Simulation summary

Experimentally, ZrBe5 (P6/mmm) has a density of 3.598 g/cm³ (X-ray density). When ZrBe5 (P6/mmm) is calculated with r²SCAN, the distance to the convex hull is 0.0 meV atom⁻¹, the cohesive energy per atom is 4.38 eV per atom, the density of states at the Fermi energy is 0.27 per eV per atom, the Sommerfeld parameter γ from the bare DOS at EF is 3.78 mJ/(mol K²) and the mass per unit volume is 3.63 g/cm3.